DFT results

We ran DFT (r2SCAN) on Y3C2I (space group P-3m1) and found that its unit cell volume is 125.8 Å³ and its number of atoms in the cell is 6.